DFT results

Q: What does DFT-r2SCAN give for lanthanum titanium niobium nitride (LaTi3NbN5) [Pmm2]?
A: The net magnetisation is 0.00 μB per formula unit.

Q: What does DFT-r2SCAN give for Fe5Ir [Cmmm]?
A: The total spin moment is 14.70 μB/formula unit.

Q: What does r²SCAN+rVV10 give for intermetallic LaPtAu [Imm2]?
A: The magnetic moment is 0.00 μB/formula unit.

Task: estimate the PBE+U result for vanadium thallium oxide (V3TlO7) [P21/m] (remark: another spin order may be lower).
Answer: total magnetic moment per formula unit 2.00 μB

Task: estimate the DFT (LDA) result for AgCrSeTe [R3m] (remark: another spin order may be lower).
Answer: total spin moment 3.00 μB/formula unit

Task: estimate the DFT-r2SCAN result for francium rubidium aluminum fluoride (FrRbAl2F8) [P4/mmm].
Answer: total magnetic moment 0.00 μB/formula unit

Task: estimate the r²SCAN+rVV10 result for Tl2SiCl6 [Fm-3m].
Answer: magnetic moment 0.00 μB/formula unit

Task: estimate the DFT-r2SCAN result for ErPdHg [P-62m] (remark: 4f moments left out).
Answer: magnetic moment 0.00 μB per formula unit

Q: What does DFT-r2SCAN give for In14Ge6SeS28 [P-1]?
A: The total spin moment is 0.00 μB per formula unit.

Q: What does DFT-HSE06 give for thorium phosphide (Th3P4) [I-43d]?
A: The total spin moment per formula unit is 0.00 μB.

Q: What does DFT-r2SCAN give for tantalum iron arsenide (TaFeAs) [Pnma]?
A: The total magnetic moment is 0.00 μB/formula unit.

Q: What does DFT-r2SCAN give for intermetallic CaCr6Sn [R-3]?
A: The total spin moment is 0.00 μB per formula unit.

Task: estimate the DFT-r2SCAN result for intermetallic Co7Au2 [P-31m] (remark: another spin order may be lower).
Answer: total spin moment per formula unit 13.55 μB

Q: What does r²SCAN+rVV10 give for intermetallic K2AuBi [Cmcm]?
A: The total magnetic moment is 0.00 μB/formula unit.

Task: estimate the DFT (LDA) result for iron oxide (Fe2O3) [R-3c] (remark: other calculations of this phase find no net moment).
Answer: net magnetisation 2.0 μB per formula unit

Q: What does DFT-PBEsol give for NaCrO2 [C2/m]?
A: The total spin moment is 0.00 μB per formula unit.

Task: estimate the r²SCAN+U result for lithium nickel vanadium oxide (LiNiVO4) [P4322] (remark: the magnetic order is undecided).
Answer: total spin moment per formula unit 2.00 μB

Task: estimate the r²SCAN+rVV10 result for barium cerium sulfide (BaCe4S8) [C2/m].
Answer: magnetic moment per formula unit 0.00 μB

Q: What does DFT-r2SCAN give for barium indium germanide (Ba3In3Ge20) [P42/mmc]?
A: The net moment per formula unit is 0.00 μB.

Task: estimate the DFT-r2SCAN result for intermetallic Fe5Ni4 [I4/mmm].
Answer: magnetic moment per formula unit 16.82 μB

Q: What does DFT-r2SCAN give for UO [Fm-3m]?
A: The net magnetic moment per f.u. is 2.15 μB.

Q: What does DFT-r2SCAN give for barium hafnium nitride (BaHf4N6) [P21/m]?
A: The net moment per formula unit is 0.00 μB.

Task: estimate the DFT-r2SCAN result for vanadium gold aluminum carbide (V6Au2Al2C3) [P-3m1].
Answer: magnetic moment 0.00 μB per formula unit

Task: estimate the DFT-PBE result for sodium zinc hydride (Na2ZnH4) [Pmn21].
Answer: magnetic moment 0.00 μB/formula unit

Q: What does r²SCAN+rVV10 give for vanadium molybdenum oxide (V2MoO8) [Cmm2]?
A: The net moment per formula unit is 0.00 μB.

Task: estimate the DFT-r2SCAN result for intermetallic Mo3Al3Co2 [Pmm2] (remark: another spin order may be lower).
Answer: magnetic moment 1.61 μB/formula unit

Q: What does DFT-PBE give for ULaSi2Te6 [P2/c]?
A: The net magnetic moment per f.u. is 0.00 μB.

Task: estimate the r²SCAN+rVV10 result for B2 RuV [Pm-3m].
Answer: magnetic moment per formula unit 0.79 μB

Task: estimate the r²SCAN+rVV10 result for Sn7AuAg16Te8S16 [Cm].
Answer: magnetic moment per formula unit 0.00 μB

Task: estimate the DFT (LDA) result for copper gallium tin oxide (CuGaSn2O6) [Pmm2].
Answer: net magnetisation 0.00 μB per formula unit

Q: What does DFT-r2SCAN give for rubidium magnesium tin oxide (Rb2MgSnO4) [I-4]?
A: The total magnetic moment per formula unit is 0.00 μB.

Q: What does DFT-r2SCAN give for intermetallic Sc3Zr2In4 [C2/m]?
A: The total spin moment is 0.00 μB/formula unit.